formula, space group, functional, result
In3Ga2P5, I-4m2, HSE06, unit cell volume 469.2 Å³; number of formula units Z 2
LiSiON, Pca21, r2SCAN, unit-cell volume 156.3 Å³; number of formula units Z 4; volume per atom 9.770 Å³